## NaLi2Se8S (Imm2)
PBEsol results
conventional cell volume (Z = 2): 531.2 Å³

## CdHgTe2 (P3m1, no. 156)
Stillinger-Weber (force field) results
conventional cell volume: 135.4 Å³
number of formula units Z: 1
volume per atom: 33.84 Å³

## In3GaTeSe2S (P2/m, no. 10)
rev-vdW-DF2 results
conventional cell volume: 470.2 Å³
number of formula units Z: 2
volume per atom: 29.39 Å³

## NbTcN (P4/nmm, no. 129)
r²SCAN results
conventional cell volume: 72.06 Å³
number of formula units Z: 2

## NiSn4 (Fmmm)
HSE06 results
conventional cell volume (20 atoms): 470.0 Å³

## Mg2Zn5S7 (R3m, no. 160)
r²SCAN results
conventional cell volume (hexagonal axes, Z = 3): 858.1 Å³

## V2RhPt3 (Pmm2, no. 25)
r²SCAN results
conventional cell volume: 85.56 Å³
number of atoms in the cell: 6

## Li2BiNbO6 (Amm2)
AM05 results
conventional cell volume (Z = 2): 308.2 Å³
volume per atom: 15.41 Å³

## rock-salt HgO (Fm-3m)
MS2 results
conventional cell volume (8 atoms): 114.9 Å³

## Cs2HfClBr5 (I4mm, no. 107)
PBEsol results
conventional cell volume: 617.2 Å³
number of formula units Z: 2

## GaAl3S6 (Cm, no. 8)
PBEsol results
conventional cell volume: 371.6 Å³
number of formula units Z: 2

## Pt2SeS (Fmmm)
PBEsol results
conventional cell volume: 632.8 Å³
number of formula units Z: 8
volume per atom: 19.77 Å³

## Li4PdCdAl2 (R3m, no. 160)
PBE results
conventional cell volume (hexagonal axes, 24 atoms): 375.2 Å³

## CdSc2In (C2/m)
SOGGA11 results
conventional cell volume (8 atoms): 189.1 Å³

## LaPt2B (P6222, no. 180)
r²SCAN results
conventional cell volume: 213.0 Å³
number of atoms in the cell: 12
volume per atom: 17.75 Å³

## W5Mo2N7 (P-6m2, no. 187)
SevenNet-0 (machine-learned potential) results
conventional cell volume (Z = 1): 145.5 Å³
volume per atom: 10.39 Å³

## Co2HfGa2 (I4/mmm, no. 139)
PBE results
conventional cell volume: 147.7 Å³
number of atoms in the cell: 10

## Al2AsSb (R3m)
PET-OMat-S (machine-learned potential) results
conventional cell volume (hexagonal axes): 321.7 Å³
number of formula units Z: 3

## Sn2SiC (P-6m2)
LDA results
conventional cell volume: 94.54 Å³
number of atoms in the cell: 4
volume per atom: 23.64 Å³

## HfNbN2 (C2, no. 5)
r²SCAN results
conventional cell volume (Z = 8): 357.7 Å³

## HgSn3SbAs (P21/m, no. 11)
PBEsol results
conventional cell volume (Z = 2): 313.4 Å³

## IrSCl (P3m1, no. 156)
rVV10 results
conventional cell volume: 59.75 Å³
number of atoms in the cell: 3

## WPt4Al3 (P4/mmm, no. 123)
EAM (force field) results
remark: doubtful: it relaxed to a cell whose proportions differ from the given one's by over 8%
conventional cell volume: 123.4 Å³
number of formula units Z: 1
volume per atom: 15.42 Å³

## BaTeO3 (P21/m)
PBEsol+D3(BJ) results
conventional cell volume (10 atoms): 174.4 Å³

## Ti5WRh4 (P4/mmm)
r²SCAN results
conventional cell volume (10 atoms): 149.6 Å³

## ScB3N4 (P-4m2, no. 115)
r²SCAN results
conventional cell volume: 60.57 Å³
number of atoms in the cell: 8

## Sc4SiGe3O14 (P1, no. 1)
r²SCAN results
conventional cell volume: 267.2 Å³
number of atoms in the cell: 22

## Hf2CN (Pmmn, no. 59)
PBEsol results
conventional cell volume (8 atoms): 94.31 Å³

## CaGaSiH (P3m1, no. 156)
r2SCAN+rVV10 results
conventional cell volume: 67.32 Å³
number of atoms in the cell: 4

## LaNi2Al4Si (Immm, no. 71)
PBEsol results
conventional cell volume: 261.3 Å³
number of formula units Z: 2
volume per atom: 16.33 Å³

## Cd4S2SeTe (Amm2, no. 38)
PBEsol results
conventional cell volume (16 atoms): 444.0 Å³

## W4Cr5 (I4/mmm, no. 139)
r²SCAN results
conventional cell volume (18 atoms): 254.0 Å³
volume per atom: 14.11 Å³